Compound	Space group	Case	experimental value	Method	Result
BIn3N4	R-3m, #166	-	-	DFT-PBEsol	lowest optical phonon at the zone centre (negative if imaginary) -598.8 cm⁻¹
Ag2BaP4	Fddd, #70	-	-	r2SCAN+rVV10	magnetic moment 0.00 μB/atom
rock-salt OSr	Fm-3m, #225	+0.75% equibiaxial strain in (001)	unstrained OSr (NaCl structure, Fm-3m): smallest direct gap 5.79 eV (2 K, at X)	GW (G0W0@PBE)	calculated smallest direct gap 5.039 eV
Li2MnSe4Sn	I-4, #82	-	-	DFT-HSE06	calculated least direct gap 2.55 eV
GeN4SiZn2	Pc, #7	-	-	DFT-PBEsol	mean distance from Ge to its 4 nearest neighbours 1.864 Å
KP8	P1	-	-	r2SCAN+rVV10	density 2.03 g/cm³; energy above competing phases 31 meV/atom; cohesive energy 3.43 eV/atom
BaCuTe3Y	Cmcm, #63	-	-	HSEsol	formation energy -1.50 eV/atom
PdS	P42/mmc, #131	-	-	DFT-PBE	shear modulus (Hill average) 21.08 GPa; Young's modulus (Hill average) 59.09 GPa; elastic constant C11 140.8 GPa; elastic constant C12 44.96 GPa; elastic constant C13 92.90 GPa; elastic constant C33 217.1 GPa
CdCl8PbSr2	R-3m, #166	-	-	vdW-DF3-opt2	volume 28.6 Å³/atom
K2SSe2	Cmc21, #36	non-spin-polarized	-	DFT-r2SCAN	density 2.94 g/cm³; cohesive energy 2.87 eV/atom
Cs2Te5	Cmcm, #63	-	-	HSEsol	volume 40.9 Å³/atom
Ca4Fe2Al2O11	I4/m	-	-	DFT-r2SCAN	density 4.05 g/cm³; energy above competing phases 48 meV/atom; cohesive energy 5.67 eV/atom